Calculated properties

Fe6Ga5 (space group C2/m) by r²SCAN → isochoric heat capacity (50 K) 66 J/(mol K), isochoric heat capacity (100 K) 163 J/(mol K), isochoric heat capacity (200 K) 236 J/(mol K), isochoric heat capacity (298 K) 256 J/(mol K), isochoric heat capacity (600 K) 270 J/(mol K), isochoric heat capacity (1000 K) 273 J/(mol K)
AgCu4As3O12 (space group C2/c, no. 15) by r²SCAN → isochoric heat capacity (50 K) 80 J/(mol K), isochoric heat capacity (100 K) 180 J/(mol K), isochoric heat capacity (200 K) 306 J/(mol K), isochoric heat capacity (298 K) 376 J/(mol K), isochoric heat capacity (600 K) 458 J/(mol K), isochoric heat capacity (1000 K) 482 J/(mol K)
Bi2Sr3Se6 (space group R-3m, no. 166) by r2SCAN+rVV10 → isochoric heat capacity (50 K) 129 J/(mol K), isochoric heat capacity (100 K) 218 J/(mol K), isochoric heat capacity (200 K) 258 J/(mol K), isochoric heat capacity (298 K) 267 J/(mol K), isochoric heat capacity (600 K) 273 J/(mol K), isochoric heat capacity (1000 K) 274 J/(mol K)
LaCuAl3 (space group I4mm) by r²SCAN → isochoric heat capacity (50 K) 26.5 J/(mol K), isochoric heat capacity (100 K) 67.0 J/(mol K), isochoric heat capacity (200 K) 103.0 J/(mol K), isochoric heat capacity (298 K) 114.0 J/(mol K), isochoric heat capacity (600 K) 122.0 J/(mol K), isochoric heat capacity (1000 K) 123.5 J/(mol K)
Sr4OBr6 (space group P63mc, no. 186) by r2SCAN+rVV10 → isochoric heat capacity (50 K) 132 J/(mol K), isochoric heat capacity (100 K) 210 J/(mol K), isochoric heat capacity (200 K) 252 J/(mol K), isochoric heat capacity (298 K) 263 J/(mol K), isochoric heat capacity (600 K) 272 J/(mol K), isochoric heat capacity (1000 K) 273 J/(mol K)
C8H4N2O2 (space group P21/c, no. 14) by r2SCAN+rVV10 → isochoric heat capacity (50 K) 34 J/(mol K), isochoric heat capacity (100 K) 59 J/(mol K), isochoric heat capacity (200 K) 102 J/(mol K), isochoric heat capacity (298 K) 149 J/(mol K), isochoric heat capacity (600 K) 259 J/(mol K), isochoric heat capacity (1000 K) 323 J/(mol K)
CrMnK3O8 (space group R3m, no. 160) by r²SCAN → isochoric heat capacity (50 K) 84 J/(mol K), isochoric heat capacity (100 K) 150 J/(mol K), isochoric heat capacity (200 K) 212 J/(mol K), isochoric heat capacity (298 K) 247 J/(mol K), isochoric heat capacity (600 K) 295 J/(mol K), isochoric heat capacity (1000 K) 312 J/(mol K)
Y2Se3 (yttrium(III) selenide) (space group Fddd, no. 70) by r2SCAN+rVV10 → isochoric heat capacity (50 K) 43.5 J/(mol K), isochoric heat capacity (100 K) 88.5 J/(mol K), isochoric heat capacity (200 K) 113.5 J/(mol K), isochoric heat capacity (298 K) 119.5 J/(mol K), isochoric heat capacity (600 K) 123.5 J/(mol K), isochoric heat capacity (1000 K) 124.0 J/(mol K)